Calculated properties

crystal & case & method & E$_{bind}$ (isolated defects minus complex) for Mg$_\text{Si}^{2-}$ + Zr$_\text{Si}^{0}$ → (Mg$_\text{Si}$–Zr$_\text{Si}$)$^{2-}$ [eV] \\
\hline
low quartz (silicon(IV) oxide) & defect pair of substitutional magnesium on the silicon site and substitutional zirconium on the silicon site (MgSi–ZrSi) & PBE0 & -0.01 \\